According to a learned potential, quasi-harmonic to first order, on a structure that the potential relaxed and DFT didn't, LiRh2P in Fm-3m has a coefficient of linear thermal expansion parallel to c at 300 K (machine learning force field) of 11.8 ppm/K.

According to PET-MAD, quasi-harmonic to first order, on a structure that the potential relaxed and DFT didn't, PaRh2In in Fm-3m has a coefficient of linear thermal expansion parallel to c at 300 K (machine learning force field) of 12.0 ppm/K.

According to a learned potential, quasi-harmonic to first order, on a structure that the potential relaxed and DFT didn't, BeB2C2 in P212121 has a coefficient of linear thermal expansion parallel to c at 300 K (machine learning force field) of 1.2 ppm/K.